DFT results

* Sr₅Si₃ (#140), electron carriers: HSE06 with spin–orbit coupling S (600 K, doping 1e+18 cm⁻³) 23 μV/K, S (600 K, doping 1e+19 cm⁻³) 22 μV/K, S (600 K, doping 1e+20 cm⁻³) 1 μV/K, S (600 K, doping 1e+21 cm⁻³) -49 μV/K
* Ba₃Sr₃Sb₂N₂ (#194), p-type conduction: r2SCAN with spin–orbit coupling (remark: The undoped crystal's own electrons and holes change the coefficient by 10 μV/K or more up to 10¹⁸ per cm³ at 900 K, and the second set's often at heavier doping and lower temperature too. Those values hang on the gap, and on giving electrons and holes the same relaxation time. r2SCAN usually makes a gap too narrow. HSE06 gives these bands a gap of 1.25 eV) S (600 K, doping 1e+18 cm⁻³) 476 μV/K, S (600 K, doping 1e+19 cm⁻³) 287 μV/K, S (600 K, doping 1e+20 cm⁻³) 144 μV/K